DFT results

formula, space group, method, result
sulvanite Cu₃NbTe₄, -, r2SCAN+rVV10, occupation n_5p per Te atom 4.4; occupied Te 5p band centre relative to the VBM -2.94 eV
BaSr3Ca2, P4/mmm, r2SCAN, occupation n_5p per Ba atom 6.0; mean energy of the filled barium 5p states measured from the Fermi level -14.60 eV